Calculated properties

compound  symmetry  theory  remark  result
Li4Zn4As3P  Cm, no. 8  hybrid DFT (HSE06)  -  mean nearest-neighbour (NN) distance of arsenic for a coordination number of 7 2.578 angstrom; mean nearest-neighbour (NN) distance of phosphorus for a coordination number of 7 2.524 angstrom
PdV  Pm-3m, no. 221  hybrid DFT (HSE06)  -  magnetic moment 1.5 μB per atom
Sr2Cr2O7  C2/m, no. 12  r²SCAN+U  -  DOS effective mass md* of the conduction band 5.4 m₀; conduction band effective density of states Nc at room temperature 3.1e+20 per cm³; gap to the next-higher conduction band in the same spin channel 0.09 eV; hole effective mass mh* 34 m₀; mdh* 20 m₀; effective density of states in the valence band at room temperature 2.2e+21 per cm³
Y3AsTe3  P6_3/m, no. 176  r²SCAN+rVV10  -  occupied Te 5s band centre relative to the VBM -10.82 eV; Te 5p PDOS per atom integrated over occupied states 4.6; occupied Te 5p band centre relative to the VBM -2.36 eV
C7H8CuIN2O  P-1, no. 2  r²SCAN+rVV10  -  electric field gradient (EFG) Vzz at copper nuclei -6.05 ×10²¹ V/m²; η of the EFG at Cu 0.14; magnitude of CQ(Cu) 32.2 MHz; frequency of the uppermost Cu NQR line 16.1 MHz; electric field gradient (EFG) Vzz at oxygen nuclei 20.6 ×10²¹ V/m²; η of the EFG at O 0.74
matlockite-type strontium fluorobromide  -  hybrid DFT (HSE06)  -  computed bandgap 6.5 eV
Rh8SnGe2  Immm, no. 71  DFT (r2SCAN)  -  ħω_p (intraband, unscreened) 3.50 eV; minimum principal-axis bare plasma energy ħω_p,min 3.30 eV; lowest plasmon energy 20.77 eV; plasmonic figure of merit −ε′/ε″ at 633 nm 0.36; solar energy absorption of an opaque layer 33 %; visible light transmittance of a 10 nm film 16 %
Si16C16HCl  P3m1, no. 156  DFT (r2SCAN)  -  cell volume per atom 11 Å^3/atom
BaSrTi2N4  P4mm, no. 99  DFT (r2SCAN)  -  largest component of the Pockels tensor 2.37 pm/V; (n³r)_max 41.0 pm/V; highest n³r normalized by the relative permittivity in the field direction 1.88 pm/V
NbPd  P4/mmm, no. 123  LAK  -  cell volume per atom 17 Å^3/atom
Sr3CaSb8  Cm  hybrid DFT (HSE06)  -  E_f -0.7 eV atom⁻¹
HoGa3  R-3m, no. 166  DFT (r2SCAN)  -  volume-normalized absorption cross section of a small nanosphere in water (400–700 nm) 9.5 μm²/μm³; volume-normalized absorption cross section of a small nanosphere in water (700–1350 nm) 2.8 μm²/μm³
BaPbTi2O6  P3m1, no. 156  r²SCANh, of the electrons alone, at long wavelengths  -  birefringence 0.084; refraction index 2.355
MnFe2S4  C2/m, no. 12  DFT (r2SCAN)  doubtful: it relaxed to a cell whose proportions differ from the given one's by over 8%  magnetic moment 1.0 μB per atom
Sr3CaV4O12  P2/m  r²SCAN+U  -  conduction-band effective mass at 31° from [101] 0.47 m₀; conduction-band effective mass at 6° from [10−1] 0.50 m₀
CoTi2Te5  P-3m1, no. 164  r²SCAN+rVV10  -  cell volume per atom 25 Å^3/atom